Computed values

MnInF5 (Immm, no. 71) by r²SCAN+U => mean Mn Bader volume 11.9 Å3, mean In Bader volume 10.8 Å3, mean F Bader volume 16.8 Å3
Na3AcS3 (R-3) by r²SCAN+rVV10 => EFG V_zz (S) -1.30 ×10²¹ V/m², S quadrupolar asymmetry parameter η_Q 0.91, modulus of the sulfur nuclear quadrupole coupling e²Qq/h 2.18 MHz, S NQR frequency ν_NQR (highest line) 1.23 MHz
Sr6InGe2 (Immm, no. 71) by DFT-r2SCAN => net magnetization 0.00 μB per atom
Rb2UI2Cl4 (I4/mmm, no. 139) by r²SCAN+U => net magnetization 0.22 μB per atom
Ca2Pt3GaAl4 (P-4m2) by DFT-r2SCAN => hyperbolic bandwidth 0.00 eV, avg. Im ε_inter for λ from 800 to 2500 nm 37
Ca2PdGa2 (C2/m, no. 12) by DFT-r2SCAN => elastic constant C44 29.6 GPa, elastic constant C55 19.2 GPa, elastic constant C66 26.9 GPa, elastic constant C15 -2.1 GPa, elastic constant C25 5.1 GPa, elastic constant C35 -3.6 GPa
Sr2Zn4GeSi3 (P-4m2, no. 115) by PBEsol+D3 (remark: doubtful: it includes the strain energy of another functional's geometry) => formation energy from the elements -0.34 eV per atom
Cr2TcAsO6 (P1, no. 1) by DFT-HSE06 => maximum magnitude of the atomic-sphere moment μ(Cr) 3.02 Bohr magnetons, maximum magnitude of the atomic-sphere moment μ(Tc) 1.49 Bohr magnetons, maximum magnitude of the atomic-sphere moment μ(O) 0.11 Bohr magnetons
RbEuBi (P4/nmm, no. 129) by r²SCAN+rVV10 => magnitude of m_s(Eu) with SOC 6.91 Bohr magnetons, total spin magnetic moment with spin-orbit coupling 6.98 μB per formula unit
barium vanadium trisulfide (BaVS3) (Cmc2_1, no. 36) by r²SCAN and PBEsol+U => frequency of the most intense IR-active phonon 294 1/cm, absolute infrared intensity of the most intense band 399 km/mol, total IR intensity 1736 km/mol, highest LO frequency of the IR-active modes 488 1/cm
hexagonal vanadium disilicide by DFT-HSE06 => theoretical bandgap 0.00 eV [measured: band gap = 0 eV (a metal, no gap)]
La3Mg (I4/mmm, no. 139) by DFT-r2SCAN => plasma energy 3.34 eV, r.m.s. Fermi speed 3.56 ×10⁵ m/s, product of resistivity and mean free path 16.5 ×10⁻¹⁶ Ω m², smallest intraband plasma frequency 3.03 eV, maximum plasma energy ħω_p 3.48 eV, ρλ along the most favorable axis 15.0 ×10⁻¹⁶ Ω m²